Q: What does r²SCAN with the gap of HSE06, with independent particles give for SnGeO4 (space group P3121)?
A: The highest principal refractive index n_max (λ → ∞) is 1.76 and the oscillator energy in the single-oscillator model of refractive index dispersion is 9.4 eV.